Computed values

compound; method; remark; result
amorphous (Zr₀.₅₃Si₀.₄₇)O₂; r2SCAN+rVV10; a learned potential made the glass; "harmonic vibrational heat capacity per unit mass at 500 K 0.672 J/(g K); harmonic vibrational heat capacity per unit mass at 600 K 0.705 J/(g K)"
amorphous Hf-Al-Y-La-O (cation ratio Hf:Al:Y:La = 51:20:15:14); r2SCAN+rVV10; a learned potential made the glass; "harmonic vibrational heat capacity per unit mass at 100 K 0.139 J/(g K); harmonic vibrational heat capacity per unit mass at 150 K 0.207 J/(g K); harmonic vibrational heat capacity per unit mass at 200 K 0.261 J/(g K); harmonic vibrational heat capacity per unit mass at 250 K 0.301 J/(g K); harmonic vibrational heat capacity per unit mass at room temperature 0.330 J/(g K); harmonic vibrational heat capacity per unit mass at 400 K 0.368 J/(g K)"